1. monoclinic SrAc2PtO6 [P21/c, no. 14]: r²SCAN heat of formation -2.7 eV/atom